epsilon-FeSi-type NiSi / r2SCAN meta-GGA / magnetic moment per formula unit 0.00 μB